Al2S3 in R-3c, positive charge carriers (holes) by HSE06 with spin–orbit coupling -> thermopower at 900 K for a doping level of 1e+18 cm⁻³ 759 μV K⁻¹, thermopower at 900 K for a doping level of 1e+19 cm⁻³ 561 μV K⁻¹, thermopower at 900 K for a doping level of 1e+20 cm⁻³ 364 μV K⁻¹, thermopower at 900 K for a doping level of 1e+21 cm⁻³ 181 μV K⁻¹
Mg4GeSi in P4/mmm, electrons by HSE06 with spin–orbit coupling -> thermopower at 900 K for a doping level of 1e+18 cm⁻³ -34 μV K⁻¹, thermopower at 900 K for a doping level of 1e+19 cm⁻³ -220 μV K⁻¹, thermopower at 900 K for a doping level of 1e+20 cm⁻³ -200 μV K⁻¹
Cu2InGaSe4 in I-4, positive charge carriers (holes) by r2SCAN with spin–orbit coupling (remark: The undoped crystal's own electrons and holes change the coefficient by 10 μV/K or more up to 10¹⁹ per cm³ at 600 K and up to 10²⁰ at 900 K, and the second set's often at heavier doping and lower temperature too. Those values, of which some even have their sign reversed, hang on the gap, and on giving electrons and holes the same relaxation time. r2SCAN usually makes a gap too narrow. HSE06 gives these bands a gap of 1.03 eV) -> thermopower at 900 K for a doping level of 1e+18 cm⁻³ -112 μV K⁻¹, thermopower at 900 K for a doping level of 1e+19 cm⁻³ 61 μV K⁻¹, thermopower at 900 K for a doping level of 1e+20 cm⁻³ 327 μV K⁻¹, thermopower at 900 K for a doping level of 1e+21 cm⁻³ 164 μV K⁻¹
LaSbO4 in P21/c, electron carriers by HSE06 with spin–orbit coupling -> thermopower at 900 K for a doping level of 1e+18 cm⁻³ -551 μV K⁻¹, thermopower at 900 K for a doping level of 1e+19 cm⁻³ -354 μV K⁻¹, thermopower at 900 K for a doping level of 1e+20 cm⁻³ -169 μV K⁻¹
Li4P4O8N4H4·4H2O in P-1, positive charge carriers (holes) by r2SCAN with spin–orbit coupling (remark: The holes are so heavy that they may hop rather than move in bands, which the calculation assumes) -> thermopower at 900 K for a doping level of 1e+18 cm⁻³ 750 μV K⁻¹, thermopower at 900 K for a doping level of 1e+19 cm⁻³ 551 μV K⁻¹, thermopower at 900 K for a doping level of 1e+20 cm⁻³ 351 μV K⁻¹, thermopower at 900 K for a doping level of 1e+21 cm⁻³ 139 μV K⁻¹
KNO3 in R3m, electrons by r2SCAN with spin–orbit coupling -> thermopower at 900 K for a doping level of 1e+18 cm⁻³ -776 μV K⁻¹, thermopower at 900 K for a doping level of 1e+19 cm⁻³ -578 μV K⁻¹, thermopower at 900 K for a doping level of 1e+20 cm⁻³ -380 μV K⁻¹, thermopower at 900 K for a doping level of 1e+21 cm⁻³ -188 μV K⁻¹
Bi3ScS6 in R-3, electron carriers by r2SCAN with spin–orbit coupling (remark: The undoped crystal's own electrons and holes change the coefficient by 10 μV/K or more up to 10¹⁸ per cm³ at 900 K, and the second set's often at heavier doping and lower temperature too. Those values hang on the gap, and on giving electrons and holes the same relaxation time. r2SCAN usually makes a gap too narrow. HSE06 gives these bands a gap of 1.78 eV) -> thermopower at 900 K for a doping level of 1e+18 cm⁻³ -685 μV K⁻¹, thermopower at 900 K for a doping level of 1e+19 cm⁻³ -502 μV K⁻¹, thermopower at 900 K for a doping level of 1e+20 cm⁻³ -303 μV K⁻¹, thermopower at 900 K for a doping level of 1e+21 cm⁻³ -104 μV K⁻¹
orthorhombic perovskite NaTaO3 in Pnma, electron carriers by HSE06 with spin–orbit coupling -> thermopower at 900 K for a doping level of 1e+18 cm⁻³ -712 μV K⁻¹, thermopower at 900 K for a doping level of 1e+19 cm⁻³ -515 μV K⁻¹, thermopower at 900 K for a doping level of 1e+20 cm⁻³ -322 μV K⁻¹, thermopower at 900 K for a doping level of 1e+21 cm⁻³ -145 μV K⁻¹
C8H6CdClN3O3S in P21, electron carriers by r2SCAN with spin–orbit coupling (remark: The electrons are so heavy that they may hop rather than move in bands, which the calculation assumes) -> thermopower at 900 K for a doping level of 1e+18 cm⁻³ -789 μV K⁻¹, thermopower at 900 K for a doping level of 1e+19 cm⁻³ -591 μV K⁻¹, thermopower at 900 K for a doping level of 1e+20 cm⁻³ -391 μV K⁻¹, thermopower at 900 K for a doping level of 1e+21 cm⁻³ -184 μV K⁻¹
La2Pt2O7 in Fd-3m, positive charge carriers (holes) by HSE06 with spin–orbit coupling (remark: The holes are so heavy that they may hop rather than move in bands, which the calculation assumes) -> thermopower at 900 K for a doping level of 1e+18 cm⁻³ 875 μV K⁻¹, thermopower at 900 K for a doping level of 1e+19 cm⁻³ 676 μV K⁻¹, thermopower at 900 K for a doping level of 1e+20 cm⁻³ 478 μV K⁻¹, thermopower at 900 K for a doping level of 1e+21 cm⁻³ 278 μV K⁻¹
half-Heusler YPdSb, positive charge carriers (holes) by HSE06 with spin–orbit coupling -> thermopower at 900 K for a doping level of 1e+18 cm⁻³ 42 μV K⁻¹, thermopower at 900 K for a doping level of 1e+19 cm⁻³ 126 μV K⁻¹, thermopower at 900 K for a doping level of 1e+20 cm⁻³ 147 μV K⁻¹
Y3TaO7 in Cmcm, electrons by HSE06 with spin–orbit coupling -> thermopower at 900 K for a doping level of 1e+18 cm⁻³ -759 μV K⁻¹, thermopower at 900 K for a doping level of 1e+19 cm⁻³ -561 μV K⁻¹, thermopower at 900 K for a doping level of 1e+20 cm⁻³ -363 μV K⁻¹, thermopower at 900 K for a doping level of 1e+21 cm⁻³ -169 μV K⁻¹
In2GeS4 in Pnma, electron carriers by r2SCAN with spin–orbit coupling (remark: The undoped crystal's own electrons and holes change the coefficient by 10 μV/K or more up to 10¹⁸ per cm³ at 900 K, and the second set's often at heavier doping and lower temperature too. Those values hang on the gap, and on giving electrons and holes the same relaxation time. r2SCAN usually makes a gap too narrow. HSE06 gives these bands a gap of 1.30 eV) -> thermopower at 900 K for a doping level of 1e+18 cm⁻³ -475 μV K⁻¹, thermopower at 900 K for a doping level of 1e+19 cm⁻³ -298 μV K⁻¹, thermopower at 900 K for a doping level of 1e+20 cm⁻³ -134 μV K⁻¹
InS in R3m, positive charge carriers (holes) by HSE06 with spin–orbit coupling -> thermopower at 900 K for a doping level of 1e+18 cm⁻³ 608 μV K⁻¹, thermopower at 900 K for a doping level of 1e+19 cm⁻³ 411 μV K⁻¹, thermopower at 900 K for a doping level of 1e+20 cm⁻³ 220 μV K⁻¹, thermopower at 900 K for a doping level of 1e+21 cm⁻³ 73 μV K⁻¹
SbOF3 in P-1, positive charge carriers (holes) by r2SCAN with spin–orbit coupling (remark: The holes are so heavy that they may hop rather than move in bands, which the calculation assumes) -> thermopower at 900 K for a doping level of 1e+18 cm⁻³ 826 μV K⁻¹, thermopower at 900 K for a doping level of 1e+19 cm⁻³ 628 μV K⁻¹, thermopower at 900 K for a doping level of 1e+20 cm⁻³ 430 μV K⁻¹, thermopower at 900 K for a doping level of 1e+21 cm⁻³ 230 μV K⁻¹
YAl3O6 in C2/c, electron carriers by r2SCAN with spin–orbit coupling -> thermopower at 900 K for a doping level of 1e+18 cm⁻³ -554 μV K⁻¹, thermopower at 900 K for a doping level of 1e+19 cm⁻³ -357 μV K⁻¹, thermopower at 900 K for a doping level of 1e+20 cm⁻³ -172 μV K⁻¹, thermopower at 900 K for a doping level of 1e+21 cm⁻³ -46 μV K⁻¹